Computed values

DFT-r2SCAN gives rhombohedral Li2ZnGeF6 (space group R3) a hole eff. mass (ab plane) of 4.5 mₑ and a hole effective mass along c of 2.6 mₑ.

r²SCAN+U predicts that trigonal ZnCoTeO6 (space group P-31c) has a magnitude of C_Q(O) of 8.12 MHz and a maximum oxygen nuclear quadrupole resonance (NQR) frequency of 2.39 MHz.

PET-OMAD-S (machine-learned potential) predicts that a neutral vacancy on the Ag sublattice (VAg) (site 2 of 3) in tetragonal Ba2Ag4Zn3Ga (space group P-4m2) (30-atom supercell, referenced to the pure elements) has a defect formation energy of 0.6 eV.

HSE06+SOC gives electrons in CdSe2O5 (space group C2/c) a (PF/τ)_max (300 K) of 7.1 ×10¹⁰ W/(m K² s), a (PF/τ)_max (600 K) of 14 ×10¹⁰ W/(m K² s) and a (PF/τ)_max (900 K) of 18 ×10¹⁰ W/(m K² s).

DFT-r2SCAN gives monoclinic Ba2RhIrO6 (space group C2/m) an average Bader volume of Ba of 21.8 Å3, an average Bader volume of Rh of 11.5 Å3, an average Bader volume of Ir of 11.4 Å3 and an average Bader volume of O of 12.0 Å3.

r²SCAN+rVV10 predicts that monoclinic C2H6KO6P (space group P21/c) has an energy above hull (E_hull) of 98 meV atom⁻¹, a cohesion energy of 4.49 eV atom⁻¹ and a mass density of 1.99 g/cm³.

DFT-r2SCAN predicts that trigonal Rb2PtF6 (space group P-3m1) has a DOS effective mass m_d* of the conduction band of 16 mₑ, an effective conduction band density of states (300 K) of 1.6e+21 cm⁻³, a CB1–CB2 separation of 0.05 eV, an effective mass (holes) of 11 mₑ, a DOS effective mass m*_DOS (holes) of 21 mₑ and a N_v at 300 K of 2.4e+21 cm⁻³.

r²SCAN+rVV10 predicts that hexagonal CaZn3Sb3 (space group P63/m) has a λ at the reflectance dip of 720 nm and a reflectivity at the dip of 26 %.

DFT-r2SCAN gives Ag5Bi2O6 (space group P-31m) a volume of 16 Å³ per atom.

DFT-r2SCAN gives tetragonal Ca2IrPt3Sn4 (space group P-4m2) a (ρλ)_max (worst transport axis) of 38.6 ×10⁻¹⁶ Ω m².

r²SCAN shifted to the HSE06 gap predicts that monoclinic KAuH (space group C2/m) has a calculated energy difference ΔE (absorption onset minus band gap) of 0.26 eV, a photon energy at which the direct absorption coefficient reaches 10 μm⁻¹ of 3.58 eV, a coefficient of direct absorption for 589 nm light of 2.8 per μm and a limiting efficiency of a 0.5-micrometre-thick solar cell based on the direct absorption spectrum of 22.7 %.

r²SCAN+rVV10 gives non-crystalline Ge21Se79 (at.%) (remark: a learned potential made the glass) a ρ of 4.18 g/cm³.

DFT-r2SCAN predicts that tetragonal BaCuAgSn2 (space group I-4m2) has an average Bader volume of Ba of 27.6 Å3, an average Bader volume of Cu of 19.2 Å3, an average Bader volume of Ag of 23.4 Å3 and an average Bader volume of Sn of 28.9 Å3.

r²SCAN+rVV10 gives TaPt2Se3 (space group P21/m) an E_form of -0.5 eV atom⁻¹.

DFT-r2SCAN gives Hf2NiRuSb2 (space group I-42d) a Froehlich coupling parameter of the electron polaron of 0.297, an E_b (electron polaron) of 9.2 meV, an electron polaron mass of 0.71 mₑ, a Frohlich coupling strength for holes of 0.258, a polaron binding energy E_p (holes) of 8.0 meV and a hole effective mass including the polaron correction of 0.53 mₑ.

r²SCAN+U gives monoclinic Co2Si(P2O7)2 (space group C2/c) a mean atoms-in-molecules (AIM) charge on Co of 1.51 e, a mean atoms-in-molecules (AIM) charge on Si of 3.38 e, a mean atoms-in-molecules (AIM) charge on P of 3.90 e and a mean atoms-in-molecules (AIM) charge on O of -1.57 e.

r²SCAN+SOC gives hole carriers in rhombohedral ScInSe2 (space group R3m) (remark: The undoped crystal's own electrons and holes change the coefficient by 10 μV/K or more up to 10¹⁹ per cm³ at 300 K, up to 10¹⁹ at 600 K and up to 10²⁰ at 900 K, and the second set's often at heavier doping and lower temperature too. Those values, of which some even have their sign reversed, hang on the gap, and on giving electrons and holes the same relaxation time. r2SCAN usually makes a gap too narrow. HSE06 gives these bands a gap of 0.36 eV) a Seebeck coefficient (1e+18 cm⁻³ doping, 900 K) of 3 uV/K, a Seebeck coefficient (1e+19 cm⁻³ doping, 900 K) of 22 uV/K and a Seebeck coefficient (1e+20 cm⁻³ doping, 900 K) of 94 uV/K.

DFT-r2SCAN gives LaCu2Zn (space group R3m) an imaginary part of the dielectric constant due to interband transitions at 0.5 eV of 63, an imaginary part of the dielectric constant due to interband transitions at 0.75 eV of 44, an imaginary part of the dielectric constant due to interband transitions at 1 eV of 36, an imaginary part of the dielectric constant due to interband transitions at 1.25 eV of 29, an imaginary part of the dielectric constant due to interband transitions at 1.5 eV of 22 and an imaginary part of the dielectric constant due to interband transitions at 2 eV of 13.

r²SCAN+rVV10 predicts that monoclinic C14H10BrNO2 (space group Cc) has an average Bader volume of C of 10.1 Å3, an average Bader volume of H of 6.0 Å3, an average Bader volume of O of 16.6 Å3, an average Bader volume of N of 13.8 Å3 and an average Bader volume of Br of 35.3 Å3.

DFT-r2SCAN gives cubic YTiFe4 (space group F-43m) (remark: metallic, and in good metals electrons carry most of the heat) a Pugh's ductility index (B/G) of 1.78, a compressional wave velocity of 5.61 km s⁻¹, a transverse wave speed c_T of 3.18 km s⁻¹, an average sound velocity of 3.54 km s⁻¹, a T_Debye of 426 K and a minimum lattice thermal conductivity of 1.1 W/m·K.

DFT-r2SCAN gives non-crystalline Si0.46Al0.33B0.21O0.78N0.64 (remark: a learned potential made the glass) an ε(0) of 6.81.

DFT-r2SCAN gives orthorhombic BaPtAl (space group Pnma) a plasma energy ħω_p of 2.90 eV, a Fermi velocity v_F (rms) of 3.81 ×10⁵ m/s, a resistivity–mean free path product (ρλ) of 24.0 ×10⁻¹⁶ Ω m², an ω_p,min of 2.39 eV, a maximum Drude plasma frequency of 3.53 eV and an electrical resistivity times electron mean free path (ρ·λ) for transport along the best axis of 17.7 ×10⁻¹⁶ Ω m².

r²SCAN+U gives orthorhombic LaFeO3 (absolute temperature 600 K) a 3rd-order/2nd-order force ratio in percent for thermal displacements with classical statistics of 20, a four-phonon share of heat-carrying phonon scattering in per cent of 12 and a coherences' conductivity κ_C as a percentage of total lattice thermal conductivity of 26.

r²SCAN+rVV10 gives triclinic LiAl(IO3)4 (space group P-1) an intralayer electron effective mass of 1.4 mₑ, a DOS effective mass m_d* of the conduction band of 2.0 mₑ, an effective conduction band density of states (300 K) of 7.1e+19 cm⁻³, a CB1–CB2 separation of 0.24 eV, an effective mass (holes) of 4.4 mₑ and an in-plane hole effective mass of 4.3 mₑ.

CCSD(T) embedded in RPA+ gives diffusion of interstitial F in GaSb (-1 charge state) (remark: The region's orbitals weren't clearly set apart from the rest in both structures, so the two regions may not be alike; not checked against measurements) a migration energy for three-dimensional diffusion of 0.69 eV.

DFT-r2SCAN gives tetragonal MgAg2Ga (space group P4/mmm) a spectral reflectance R(λ) at 450 nm of 61 %, a spectral reflectance R(λ) at 550 nm of 78 %, a spectral reflectance R(λ) at 633 nm of 84 % and a spectral reflectance R(λ) at 650 nm of 84 %.

r²SCAN+rVV10 predicts that rhombohedral Rb2TlScBr6 (space group R-3) has a hole eff. mass (ab plane) of 2.8 mₑ and a hole effective mass along c of 2.3 mₑ.

DFT-PBEsol gives KLuS2 (space group P63/mmc) a directional harmonic mean hole mass ⟨1/m_h*⟩⁻¹ of 0.571 mₑ, an arithmetic mean of the Voigt and Reuss shear moduli of 31.55 GPa, a polycrystalline Young's modulus (Hill) of 77.84 GPa, a c11 of 97.25 GPa and a c12 of 29.23 GPa.

r²SCAN+rVV10 with HSE06 band edges predicts that Rh(111) on an AlN(10-10) substrate, lattice match 2 (remark: this method failed a lab check: a barrier's change between two metals on one substrate) has a Schottky barrier to the conduction band of 3.35 eV and a Schottky barrier to the valence band of 2.30 eV.

HSE06+D3 predicts that rhombohedral C3H12AlN (space group R3m) (P = 3 GPa) has a unit-cell edge length a of 8.664 Å, a c of 6.128 Å, a mass density of 1.114 g/cm³, an average nearest-neighbor distance of 1.228 Å, a smallest first-neighbour distance of nitrogen of 1.465 Å and a maximum distance from N to its first-shell neighbors of 1.465 Å.

MACE-MPA-0 (machine-learned potential) predicts that AgInAu2Sn2 (space group R3m) has a lowest q = 0 optical phonon frequency ν_opt (minus sign if imaginary) of 27.22 cm⁻¹.

DFT-r2SCAN gives monoclinic Ba2Sr2Pd3 (space group C2/m) an elastic constant C11 of 59.0 GPa, an elastic constant C12 of 21.0 GPa, an elastic constant C13 of 17.0 GPa, an elastic constant C22 of 41.4 GPa, an elastic constant C23 of 25.9 GPa and an elastic constant C33 of 29.4 GPa.